Calculated properties

formula & symmetry & case & theory & remark & result & observed \\
\hline
amorphous Ti61Ta28Nb6Ba5 oxide & - & - & r2SCAN+rVV10 & a learned potential made the glass & density (d) 5.307 g/cc; Young's modulus 101.459 GPa; average coordination number of the cations 5.900; mean bond length ⟨d⟩ 2.032 Å; ΔE$_f$ -3.193 eV per atom & - \\
Zn$_4$Pt$_3$Ir & P4/mmm & - & DFT-r2SCAN & - & closest Ir–Zn contact distance 2.62 Å; closest Pt–Zn contact distance 2.66 Å & - \\
Ga$_4$Ag$_3$PdSr$_2$ & P$\bar{4}$m2 & - & DFT-r2SCAN & - & σ$_{abs}$/V for a small spherical nanoparticle in water at λ = 400–700 nm 32 μm²/μm³; σ$_{abs}$/V for a small spherical nanoparticle in water at λ = 700–1350 nm 3.4 μm²/μm³ & - \\
ZnMgO$_2$ & Pmc2$_1$ & neutral Zn monovacancy ($\mathrm{V_{Zn}}$), Zn-rich limit & DFT-r2SCAN & - & defect formation energy (no ionic relaxation) 7.21 eV; change in net magnetisation 2 μ_B & - \\
Ge$_2$SiS$_4$ & P2$_1$/c & (100) face, top layer Ge, then S, from the bulk band edges & r2SCAN+rVV10 & - & surface ionisation energy 5.80 eV & - \\
BaZnCu & P-6m2 & on the lattice of BaAuCu & DFT-r2SCAN & - & ρ × λ parallel to the c axis 14.99 10⁻¹⁶ Ω m² & - \\
LaSb & P4/mmm & - & r2SCAN+rVV10 & - & bulk modulus K 63 GPa & LaSb (Fm-3m): bulk modulus 71.5 GPa \\
BiBa$_5$As$_2$ & I4/mcm & - & r2SCAN+rVV10 & - & total spin magnetic moment with spin-orbit coupling 0.99 μB per formula unit & - \\